Calculated properties

Crystal; Space group; Theory; Energy above the convex hull [meV per atom]; Crystal binding energy relative to isolated atoms [eV/atom]; Density [g/cm^3]
trigonal C6H18ClN3O7S; #159; r2SCAN+rVV10; 119; 4.18; 1.84